Calculated properties

With r²SCAN, we obtain for half-Heusler HfPdSn a maximum polar LO phonon wavenumber of 206 cm^-1.
With r2SCAN+U, we obtain for the niobium vanadium oxide NbVO$_4$ in I4$_1$md (remark: has imaginary modes; without LO-TO splitting) a highest phonon wavenumber at q = 0 (without LO–TO splitting) of 818 cm^-1.
Calculations on α-ThSi2-type LaSi$_2$ in I4$_1$/amd with HSE06 yield an average volume per atom of 21.7 Å3/atom.
Calculations on Ag$_6$SeSF$_2$ in P1 with r²SCAN yield a ⟨q$_{Bader}$⟩(Ag) of 0.44 e, a ⟨q$_{Bader}$⟩(Se) of -0.42 e, a ⟨q$_{Bader}$⟩(S) of -0.70 e and a ⟨q$_{Bader}$⟩(F) of -0.76 e.